{"compound": "InGa2AsSb2", "space_group": "I-4m2, No. 119", "method": "DFT-LDA", "volume of the conventional unit cell [Å³]": 333.0, "number of atoms in the cell": 12, "volume per atom [Å³]": 27.75}
{"compound": "RaCaF4", "space_group": "Cmc2_1, No. 36", "method": "r2SCAN+rVV10", "volume of the conventional unit cell [Å³]": 431.8, "number of atoms in the cell": 24}
{"compound": "B6PAs3Sb2", "space_group": "P3m1, No. 156", "method": "r2SCAN+D4", "volume of the conventional unit cell [Å³]": 175.4, "number of formula units Z": 1}
{"compound": "ZnP2", "space_group": "Pna21", "method": "r2SCAN+rVV10", "volume of the conventional unit cell [Å³]": 233.5, "number of formula units Z": 4}
{"compound": "In3AlGa2N3Sb3", "space_group": "P31m", "method": "PET-MAD-S 1.6 (machine-learned potential)", "volume of the conventional unit cell [Å³]": 259.8, "number of atoms in the cell": 12, "volume per atom [Å³]": 21.65}
{"compound": "Hf4Fe4Ir2Rh2Al3In", "space_group": "Fmm2", "method": "r2SCAN meta-GGA", "volume of the conventional unit cell [Å³]": 946.1, "number of formula units Z": 4}
{"compound": "Hf3Ti4N7", "space_group": "C2/m, No. 12", "method": "DFT (PBEsol)", "volume of the conventional unit cell [Å³]": 288.2, "number of atoms in the cell": 28, "volume per atom [Å³]": 10.29}
{"compound": "Ti4AsSiN2", "space_group": "P-6m2, No. 187", "method": "HSE06 hybrid DFT", "volume of the conventional unit cell (8 atoms) [Å³]": 99.08, "volume per atom [Å³]": 12.39}
{"compound": "WHf3O8", "space_group": "Cmmm, No. 65", "method": "RPBE", "volume of the conventional unit cell [Å³]": 305.2, "number of formula units Z": 2}
{"compound": "Y2GaAlN4", "space_group": "P3m1", "method": "MACE-MPA-0 (machine-learned potential)", "volume of the conventional unit cell [Å³]": 236.1, "number of formula units Z": 2}
{"compound": "Cu18In9Ga8CmO36", "space_group": "P-3m1, No. 164", "method": "r2SCAN meta-GGA", "volume of the conventional unit cell [Å³]": 905.8, "number of atoms in the cell": 72}
{"compound": "RuCo3PdSi10", "space_group": "Imm2", "method": "MACE-MPA-0 (machine-learned potential)", "volume of the conventional unit cell (30 atoms) [Å³]": 419.6, "volume per atom [Å³]": 13.99}
{"compound": "europium chlorapatite (Eu5(PO4)3Cl)", "method": "r2SCAN meta-GGA", "volume of the conventional unit cell [Å³]": 603.5, "number of formula units Z": 2}
{"compound": "Cs2HgSe", "space_group": "Fm-3m, No. 225", "method": "SevenNet-0 (machine-learned potential)", "volume of the conventional unit cell [Å³]": 648.3, "number of atoms in the cell": 16}
{"compound": "NbTa5IrPt", "space_group": "Pmm2, No. 25", "method": "DFT (PBE)", "volume of the conventional unit cell (Z = 1) [Å³]": 138.7}
{"compound": "CdAsP", "space_group": "C2, No. 5", "method": "r2SCAN meta-GGA", "volume of the conventional unit cell [Å³]": 286.3, "number of formula units Z": 4}